Computed values

At the DFT (r2SCAN) level, Sc3As2 [P4/m] shows a shear modulus of 49.3 GPa, a Young's modulus of 124 GPa, a Poisson ratio of 0.26, a density of 4.57 g/cm³, a hydrostatic bulk modulus of 84.3 GPa and a universal anisotropy index of 0.04.

At the DFT (r2SCAN) level, SrLa2Si2 [P4/mbm] shows a shear modulus of 34.7 GPa, a Young's modulus of 85.5 GPa, a Poisson ratio of 0.23, a density of 4.80 g/cm³, a hydrostatic bulk modulus of 53.2 GPa and a universal anisotropy index of 0.24.

According to DFT (r2SCAN), DyTi2Ir2 [I4/mmm] has a shear modulus of 35 GPa and a Young's modulus of 99 GPa.

At the DFT (r2SCAN) level, Y3Pd3In2Sn [Amm2] shows a shear modulus of 38.8 GPa, a Young's modulus of 103 GPa, a Poisson ratio of 0.32, a density of 7.95 g/cm³, a hydrostatic bulk modulus of 97.4 GPa and a universal anisotropy index of 1.0.

At the DFT (r2SCAN) level, Fe4Ni2GeSi [P-4m2] shows a shear modulus of 84.9 GPa, a Young's modulus of 223 GPa, a Poisson ratio of 0.31, a density of 8.01 g/cm³, a hydrostatic bulk modulus of 198 GPa and a universal anisotropy index of 1.6.

At the DFT (r2SCAN) level, Fe4Rh3Pd [Im-3m] shows a shear modulus of 52 GPa.

At the r²SCAN+rVV10 level, BiSbF8 [P21/m] shows a shear modulus of 15.7 GPa, a Young's modulus of 41.4 GPa, a Poisson ratio of 0.32, a density of 5.61 g/cm³, a hydrostatic bulk modulus of 36.5 GPa and a universal anisotropy index of 0.47.

At the DFT (r2SCAN) level, La2MnIn8 [P4/mmm] shows a shear modulus of 31.4 GPa, a Young's modulus of 78.8 GPa, a Poisson ratio of 0.26, a density of 7.28 g/cm³, a hydrostatic bulk modulus of 53.6 GPa and a universal anisotropy index of 0.05.

According to DFT (r2SCAN), W6GeSi [P4mm] has a shear modulus of 168 GPa and a Young's modulus of 420 GPa.

According to r²SCAN+rVV10, C12H24CdN10O10 [P-1] has a shear modulus of 9.0 GPa, a Young's modulus of 23.6 GPa, a Poisson ratio of 0.31, a density of 1.94 g/cm³, a hydrostatic bulk modulus of 15.8 GPa and a universal anisotropy index of 6.1.

At the DFT (r2SCAN) level, HfTaN2 [P4/mmm] shows a shear modulus of 152 GPa and a Young's modulus of 392 GPa.

According to r²SCAN+U, MgVSi2O6 [C2/c] has a shear modulus of 71.5 GPa, a Young's modulus of 182 GPa, a Poisson ratio of 0.27, a density of 3.46 g/cm³, a hydrostatic bulk modulus of 131 GPa and a universal anisotropy index of 0.40.